Task: estimate the DFT-HSE06 result for magnesium zinc oxide (MgZn₃O₄) (Pmn2₁) (carriers: both).
Answer: m_e* (HSE06, lightest direction) 0.29 m_e, m_e* (HSE06, heaviest direction) 0.30 m_e, assured electron density-of-states effective mass (HSE06) 0.29 m_e, electron complexity factor (HSE06) 1, assured electron Fermi-surface complexity factor N_v*K* at the HSE06 level 1 and minimum vertical separation between the two lowest conduction bands near the CBM (HSE06, up to 5 eV) 4.35 eV